First-principles data

Formula, Symmetry, System, Theory, Remark, Result
titanite-type CaGe₂O₅, "C2/c, No. 15", at 600 kelvin, r²SCAN, -, lattice thermal conductivity 3.7 W/(m K); isotopically pure lattice thermal conductivity 3.7 W/(m K); lattice thermal conductivity in 100 nm grains 3.2 W/(m K); lattice thermal diffusivity 1.1 mm²/s; isochoric heat capacity 3.31 MJ/(m³ K); heat capacity weighted anharmonic linewidth percent of frequency 4.2
C₁₂H₁₂O₃, "P1̄, No. 2", -, r²SCAN+rVV10, -, calculated least direct gap 2.37 eV
LiCrSnS₄, "Imma, No. 74", -, r²SCAN, -, mean phonon frequency (Li) 340 cm-1; mean phonon frequency (Cr) 232 cm-1; mean phonon frequency (Sn) 138 cm-1; mean phonon frequency (S) 255 cm-1
C₆F₆, "P2₁/c, No. 14", -, r²SCAN+D4, doubtful, hole mass (harmonic mean over directions) 3.891 m_e
In2Al2PSb3, P-4m2, -, HSE06, -, calculated band gap 1.07 eV
TmMg₂SbN₄, "P2/c, No. 13", -, r²SCAN+rVV10, -, energy of formation -0.98 eV/atom
melilite-type Ba₂MgGe₂O₇, -, "F substituting for O (FO), crystallographic site 4e, x/a = 0.36, y/b = 0.86, z/c = 0.73", r²SCAN with HSE06 band edges, -, transition level above valence band (+1/-1) 3.89 eV; transition level below conduction band (+1/-1) 1.63 eV
ZrNbAl4, F-43m, -, r²SCAN, -, "electrons per atom (filled shells, Zr 4d) 3.2; band centre from the Fermi level (filled shells, Zr 4d) -2.24 eV; electrons per atom (filled shells, Nb 4d) 4.5; band centre from the Fermi level (filled shells, Nb 4d) -2.05 eV; electrons per atom (filled shells, Al 3p) 2.3; band centre from the Fermi level (filled shells, Al 3p) -4.28 eV"
CaGd₄O₇, "P1̄, No. 2", -, r²SCAN, -, mean Bader basin volume (Ca) 12.3 Å³; mean Bader basin volume (Gd) 15.0 Å³; mean Bader basin volume (O) 15.3 Å³
GaAs/In0.125Ga0.875As on GaAs(001), -, -, HSE06+SOC, -, electron barrier from the first layer into the second -0.151 eV; hole barrier from the first layer into the second -0.064 eV; calculated first layer's gap 1.304 eV; calculated second layer's gap 1.089 eV
AgSb2O6, Imma, -, r²SCAN, the magnetic order is undecided, largest atomic moment 0.31 μB; magnetisation 0.09 T; lead of parallel spins over the best other order 1 meV per magnetic atom
Mg₄Se₃S, "Pmn2₁, No. 31", "N substituting for Se (NSe), 4b (0.25 0.33 0.12), allowed μ_i giving the lowest defect E_form", r²SCAN+rVV10 with HSE06 band edges, -, formation energy with Fermi level at valence band top (charge 0) 2.60 eV; formation energy with Fermi level at valence band top (charge -1) 3.41 eV
VAl₅, "P6₃22, No. 182", -, r²SCAN, -, lowest optical phonon at the zone centre (negative if imaginary) 155.2 cm⁻¹
Pt₃In₃Ge₄ (321) surface, "Im3̄m, No. 229", -, r²SCAN, -, surface energy 0.77 J/m2
TaPd8, I4/mmm, -, HSE06, -, volume 15.0 Å³/atom
ZrCoSn (112̄1) surface, "P6̄2m, No. 189", -, r²SCAN, -, adsorption energy of F by r2SCAN -2.105 eV